Simulation summary

Calculations on Ba3CdNb2O9 (space group P-3m1) with DFT-PBE yield a unit cell volume of 223.4 Å³ and a number of atoms in the cell of 15.
Calculations on ZnSiPBi (space group R3m) with DFT-PBE yield a unit cell volume (hexagonal axes) of 301.8 Å³ and a number of formula units Z of 3.
Calculations on HfSb (space group R3m) with DFT-r2SCAN yield a unit cell volume (hexagonal axes) of 290.7 Å³ and a number of atoms in the cell of 12.
With rev-vdW-DF2, we obtain for SnGeSeTe (space group R3m) a unit cell volume (hexagonal axes, 12 atoms) of 331.8 Å³.
Calculations on Cu16Zn8Ge7TeS32 (space group P-4) with DFT-r2SCAN yield a unit cell volume of 1203 Å³ and a number of formula units Z of 1.
Calculations on WNbS2Se2 (space group R3m) with rVV10 yield a unit cell volume (hexagonal axes) of 370.5 Å³ and a number of formula units Z of 3.
Calculations on In3P2Sb (space group P3m1) with PBE+D3(BJ) yield a unit cell volume (Z = 1) of 169.9 Å³.
With PET-OMAD-S (machine-learned potential), we obtain for In3Ga2P2Sb3 (space group R3m) a unit cell volume (hexagonal axes) of 853.1 Å³ and a number of atoms in the cell of 30.